DFT results

Mn3WO6 (R-3), (11-20) surface by r²SCAN+U => adsorption energy of H on an anion -0.39 eV
PbCeV2O8 (I-4m2), (100) surface by r²SCAN+U => adsorption energy of H on an anion -1.09 eV